Simulation summary

- SnAl₃Ti₁₂ (space group Pmmm): r²SCAN PDOS(E_F) of titanium 3d orbitals per eV per atom of Ti 1.14, PDOS(E_F) of aluminum 3p orbitals per eV per atom of Al 0.36, PDOS(E_F) of tin 5s orbitals per eV per atom of Sn 0.026, PDOS(E_F) of tin 5p orbitals per eV per atom of Sn 0.21
- Sr3RhIn3Sn2 (space group P-62m): r²SCAN PDOS(E_F) of strontium 4d orbitals per eV per atom of Sr 0.59, PDOS(E_F) of rhodium 4d orbitals per eV per atom of Rh 0.71, PDOS(E_F) of indium 5s orbitals per eV per atom of In 0.091, PDOS(E_F) of indium 5p orbitals per eV per atom of In 0.68, PDOS(E_F) of tin 5s orbitals per eV per atom of Sn 0.022, PDOS(E_F) of tin 5p orbitals per eV per atom of Sn 0.54
- Ni₉CrTi₂ (space group P4/mmm): r²SCAN PDOS(E_F) of titanium 3d orbitals per eV per atom of Ti 0.32, PDOS(E_F) of chromium 3d orbitals per eV per atom of Cr 2.88, PDOS(E_F) of nickel 3d orbitals per eV per atom of Ni 0.50
- Pt₄Pd₃Sb (space group I4/mmm): r²SCAN PDOS(E_F) of palladium 4d orbitals per eV per atom of Pd 1.25, PDOS(E_F) of platinum 5d orbitals per eV per atom of Pt 1.04, PDOS(E_F) of antimony 5s orbitals per eV per atom of Sb 0.17, PDOS(E_F) of antimony 5p orbitals per eV per atom of Sb 0.15
- Cu₂Ni₃Ti₂ (space group C2/m): r²SCAN PDOS(E_F) of titanium 3d orbitals per eV per atom of Ti 0.66, PDOS(E_F) of nickel 3d orbitals per eV per atom of Ni 0.29, PDOS(E_F) of copper 3d orbitals per eV per atom of Cu 0.096
- MgAg2ZnIn (space group P3m1): r²SCAN PDOS(E_F) of silver 4d orbitals per eV per atom of Ag 0.034, PDOS(E_F) of zinc 3d orbitals per eV per atom of Zn 0.005, PDOS(E_F) of indium 5s orbitals per eV per atom of In 0.049, PDOS(E_F) of indium 5p orbitals per eV per atom of In 0.52
- Pd7SnTe2 (space group I4/mmm): r²SCAN PDOS(E_F) of palladium 4d orbitals per eV per atom of Pd 0.35, PDOS(E_F) of tin 5s orbitals per eV per atom of Sn 0.044, PDOS(E_F) of tin 5p orbitals per eV per atom of Sn 0.50, PDOS(E_F) of tellurium 5s orbitals per eV per atom of Te 0.041, PDOS(E_F) of tellurium 5p orbitals per eV per atom of Te 0.54
- ZrNbP (space group Pnma): r²SCAN PDOS(E_F) of zirconium 4d orbitals per eV per atom of Zr 0.58, PDOS(E_F) of niobium 4d orbitals per eV per atom of Nb 0.57, PDOS(E_F) of phosphorus 3p orbitals per eV per atom of P 0.086
- Sc₅P₄S (space group I4/m): r²SCAN PDOS(E_F) of scandium 3d orbitals per eV per atom of Sc 0.30, PDOS(E_F) of phosphorus 3p orbitals per eV per atom of P 0.056, PDOS(E_F) of sulfur 3p orbitals per eV per atom of S 0.035
- Pt₇Rh₄Ni (space group P3̄m1): r²SCAN PDOS(E_F) of nickel 3d orbitals per eV per atom of Ni 0.69, PDOS(E_F) of rhodium 4d orbitals per eV per atom of Rh 1.84, PDOS(E_F) of platinum 5d orbitals per eV per atom of Pt 1.16
- AlZnYGe₂ (space group P3m1): r²SCAN PDOS(E_F) of yttrium 4d orbitals per eV per atom of Y 0.31, PDOS(E_F) of zinc 3d orbitals per eV per atom of Zn 0.008, PDOS(E_F) of aluminum 3p orbitals per eV per atom of Al 0.056, PDOS(E_F) of germanium 4s orbitals per eV per atom of Ge 0.013, PDOS(E_F) of germanium 4p orbitals per eV per atom of Ge 0.12
- FeNi15Cu4 (space group P4/mmm): r²SCAN PDOS(E_F) of iron 3d orbitals per eV per atom of Fe 0.34, PDOS(E_F) of nickel 3d orbitals per eV per atom of Ni 0.76, PDOS(E_F) of copper 3d orbitals per eV per atom of Cu 0.23